DFT results

Crystal & Space group & Method & Result \\
\hline
Nb₃Ta & P4/nmm, no. 129 & optB86b-vdW & volume of the conventional unit cell 142.3 Å³; number of formula units Z 2; volume per atom 17.78 Å³ \\
Al₄ZnAg₃Y₂ & P4̄m2, no. 115 & r2SCAN meta-GGA & cell volume (Z = 1) 194.9 Å³; volume per atom 19.49 Å³ \\